1. Bi4O4S3 (space group Amm2): SCAN+rVV10 (remark: doubtful: it includes the strain energy of another functional's geometry) formation energy -0.88 eV per atom
2. lanthanum ruthenium germanide La2RuGe2 (space group C2/m): r2SCAN plasma frequency 1.95 eV, rms Fermi velocity 2.36 ×10⁵ m/s, resistivity times mean free path 33.4 ×10⁻¹⁶ Ω m², lowest plasma frequency 1.77 eV, highest plasma frequency 2.16 eV, resistivity times mean free path along best axis 27.0 ×10⁻¹⁶ Ω m²
3. Fe-Pd-Cu compound Fe3Pd12Cu (space group P4/mmm): r2SCAN volume 14.3 Å³ per atom
4. yttrium palladium indium germanide Y4Pd2InGe4 (space group C2/m), (11-2)-oriented surface: r2SCAN surface energy 1.16 J/m²
5. rubidium palladium copper fluoride RbPdCuF5 (space group Imma): PBEsol density of states within about 0.4 eV of the Fermi level 0.388 states/eV per atom, spin polarisation near the Fermi level -57.60 %, largest spin moment on one atom 0.580 μB
6. SrBi2F8 (space group C2/m), electrons: HSE06 with spin–orbit coupling Seebeck coefficient at 300 K (doping 1e+18 per cm³) -731 μV/K, Seebeck coefficient at 300 K (doping 1e+19 per cm³) -533 μV/K, Seebeck coefficient at 300 K (doping 1e+20 per cm³) -335 μV/K, Seebeck coefficient at 300 K (doping 1e+21 per cm³) -141 μV/K
7. niobium-tin(110)/Ti2AlN(0001): r²SCAN+rVV10 work of separation 4.13 J/m², shortest distance across 2.39 Å, contact potential -1.17 eV
8. Hf-Zn compound HfZn7 (space group Fm-3m): HSE06 volume 16.3 Å³ per atom
9. Ca-Pt-Sn compound Ca5Pt2Sn (space group I4/mcm): r2SCAN field gradient Vzz (Sn) 1.49 ×10²¹ V/m², field gradient's asymmetry (Sn) 0.00
10. monoclinic zirconium(IV) oxide (space group P21/c): r2SCAN shortest distance from O to its first shell of neighbours 2.056 Å, longest distance from O to its first shell of neighbours 2.265 Å
11. CoSbS (space group Pbca), (010) surface, ending in Sb over Co: r2SCAN outer atoms move out from slab middle (Sb) 0.03 Å
12. cadmium thioindate (CdIn2S4) (space group Fd-3m), n-type conduction: HSE06 with spin–orbit coupling highest power factor over relaxation time (300 K) 1.5 ×10¹⁰ W/(m K² s), highest power factor over relaxation time (600 K) 4.2 ×10¹⁰ W/(m K² s), highest power factor over relaxation time (900 K) 8.9 ×10¹⁰ W/(m K² s)
13. Gd3YV4O16 (space group C222): r2SCAN free path beyond which half of the heat is carried at 300 K by the Boltzmann equation in r2SCAN 38.0 nm, share of the heat-carrying phonons' scattering that is by four-phonon collisions at 300 K by the Boltzmann equation in r2SCAN 6.0 %, rise in the lattice thermal conductivity in r2SCAN at 300 K with one isotope of each element 0.31 %
14. ordered La4WTe2Se0.5S0.5 (space group C2/m): BEEF-vdW volume 32.3 Å³ per atom
15. W3Mn3C (space group Fd-3m), double counting: fixed, bands: pbesol, kelvin: 600: PBEsol+DMFT at 600 K with a fixed double counting magnetic ions' share of the states at the poorer edge of the gap by DMFT, taken as 0 if there is no gap or a wide band sets it 0.00 %
16. bismuth(0001)/SiGe(110): r²SCAN+rVV10 shortest distance across 2.72 Å, interface dipole -0.988 eV
17. cesium manganese plutonium fluoride CsMnPuF6 (space group P312): r²SCAN+U field gradient Vzz (Cs) -3.29 ×10²¹ V/m², field gradient's asymmetry (Cs) 0.26, quadrupole coupling size (Cs) 0.273 MHz, highest NQR line (Cs) 0.058 MHz, field gradient Vzz (Mn) 0.81 ×10²¹ V/m², field gradient's asymmetry (Mn) 0.55
18. zinc beryllium selenide ZnBe2Se3 (space group Cc), selenium monovacancy, site 4a at 0.14 0.1 0.39: r²SCAN with HSE06 band edges (remark: further charges may be stable) zero phonon line (electron capture at charge +2) 1.99 eV, relaxation energy (electron capture at charge +2) 0.83 eV, mean phonon energy (electron capture at charge +2) 18 meV, lower bound on the Huang Rhys factor (electron capture at charge +2) 45.0, classical barrier to nonradiative capture (electron capture at charge +2) 0.41 eV, emission peak if radiative (electron capture at charge +2) 1.16 eV
19. Zn2RhF8 (space group C2/m): r2SCAN bulk over shear modulus 2.95, longitudinal sound speed 4.80 km/s, transverse sound speed 2.32 km/s, mean sound speed 2.61 km/s, Debye temperature 339 K, minimum lattice thermal conductivity 1.0 W/(m K)
20. C6H10O3 (space group P-1): r²SCAN+rVV10 nearest neighbours (H–O) 0.98 Å, nearest neighbours (C–H) 1.09 Å, nearest neighbours (C–O) 1.24 Å, nearest neighbours (C–C) 1.36 Å
21. sodium lead cadmium chloride Na2PbCdCl6 (space group R3), +1% uniaxial strain along [1-100]: r2SCAN lowest optical phonon at the zone centre (negative if imaginary) 60.71 cm⁻¹, mean electronic relative permittivity 3.200, long-wavelength refractive index (mean over directions) 1.789
22. BErH6 (space group Ibam): r²SCAN+rVV10 (remark: 4f moments left out) magnetic moment 0.00 μB per atom
23. lanthanum cerium yttrium nitride LaCe2YN4 (space group P2/m): r2SCAN volume 16.4 Å³ per atom
24. Mn-Zn compound Mn2Zn5, (001)-oriented film, about 10 Å thick ({11-23} on the underlying hexagonal axes), with Cr for the outermost Mn: LDA work function 3.52 eV
25. Ca-Cu-Ga compound Ca2Cu3Ga6 (space group P-62m): r2SCAN field gradient Vzz (Cu) -1.56 ×10²¹ V/m², field gradient's asymmetry (Cu) 0.13, quadrupole coupling size (Cu) 8.30 MHz, highest NQR line (Cu) 4.16 MHz
26. potassium selenate tellurate (K2(H6TeO6)(SeO4)) (space group C2/c): r2SCAN mean on site force constant (K) 30 N/m, mean on site force constant (H) 235 N/m, mean on site force constant (Te) 837 N/m, mean on site force constant (Se) 960 N/m, mean on site force constant (O) 337 N/m
27. AlAsB3N3 (space group R3m): MS-PBEl volume 9.0 Å³ per atom
28. Pd3Ag2Sn (space group C2/m): r2SCAN density of states within about 0.4 eV of the Fermi level 0.283 states/eV per atom
29. scheelite-type strontium molybdate(VI): r2SCAN strongest Raman line 902 cm-1, strongest Raman line percent of area 36, strongest Raman line efficiency 310 ×10⁻⁹ per cm per sr, total Raman efficiency 860 ×10⁻⁹ per cm per sr, mean electronic permittivity 3.46
30. strontium niobium vanadium oxide Sr3Nb2VO9 (space group P-3m1): r²SCAN+U computed band gap 0.53 eV
31. Ca4SbCl5 (space group Immm): r2SCAN density 2.716 g/cm³, mean distance to the nearest neighbour 2.862 Å, lattice constant a 4.380 Å, lattice constant b 7.857 Å, lattice constant c 16.32 Å, mean distance from the Ca site to its first shell of neighbours 2.942 Å
32. Cu2Se3Si (space group Cmc21), hydrogen at an interstitial site: r²SCAN+rVV10, against HSE06's band edges defect's donor level, below the conduction-band bottom 1.24 eV, defect's acceptor level, above the valence-band top 0.50 eV, defect's deepest level, from the nearer band edge 0.50 eV, formation energy of interstitial H⁺ at the valence-band top 1.14 eV